Calculated properties

Hf2GaBi3 (P-4m2), at 3 GPa / PBEsol (remark: without LO-TO splitting) / ω_max(Γ) 185 cm^-1
K₂SiP₂ (Ibam) / PBEsol (remark: without LO-TO splitting) / ω_max(Γ) 484 cm^-1
C₅N₄ (R3c), at p = 0.5 GPa / rVV10 (remark: without LO-TO splitting) / ω_max(Γ) 2287 cm^-1
Lu₂O₂Se (P3̄m1) / r²SCAN (remark: without LO-TO splitting) / ω_max(Γ) 487 cm^-1
CaBiO₅N (Imm2) / r²SCAN+rVV10 (remark: has imaginary modes; without LO-TO splitting) / ω_max(Γ) 1455 cm^-1
NbCaB₄ (P6/mmm) / SevenNet-l3i5 (machine-learned potential) (remark: without LO-TO splitting) / ω_max(Γ) 761 cm^-1
La₂O₂Se (P3̄m1) / r²SCAN (remark: without LO-TO splitting) / ω_max(Γ) 391 cm^-1
MgSr₂O₂ClBr (I4mm) / r²SCAN (remark: without LO-TO splitting) / ω_max(Γ) 532 cm^-1
PtAg3 (Pm-3m), +2% biaxial strain in the (111) plane / LDA (remark: without LO-TO splitting) / ω_max(Γ) 191 cm^-1
GaSrAs (Pnma) / r²SCAN+rVV10 (remark: without LO-TO splitting) / ω_max(Γ) 214 cm^-1
ordered In₀.₇₅Ga₀.₂₅ (Pm3̄m) / LDA (remark: without LO-TO splitting) / ω_max(Γ) 126 cm^-1
Pb5Se4Te (R-3m), -1% biaxial strain in the (0001) plane / HSE06 (remark: without LO-TO splitting) / ω_max(Γ) 151 cm^-1
TbNaSe₂ (R3̄m) / r²SCAN+rVV10 (remark: without LO-TO splitting) / ω_max(Γ) 192 cm^-1
AlYMgSi₂ (P3m1) / PET-OMat-S (machine-learned potential) (remark: without LO-TO splitting) / ω_max(Γ) 351 cm^-1
Ga2O(PO4) (P-1) / r²SCAN (remark: without LO-TO splitting) / ω_max(Γ) 1127 cm^-1
Tm4RhIn (F-43m) / r²SCAN (remark: without LO-TO splitting) / ω_max(Γ) 150 cm^-1